Formula & Symmetry & Theory & Result \\
\hline
orthorhombic Al₄CuBiAg₂O₁₂ & Pmmm, #47 & r²SCAN & volume of the unit cell (40 atoms) 386.4 Å³; volume per atom 9.660 Å³ \\
monoclinic Hf₃S₄Se₂ & C2/m, #12 & PBE+D3(BJ) & volume of the unit cell 406.5 Å³; number of atoms in the cell 18; volume per atom 22.58 Å³ \\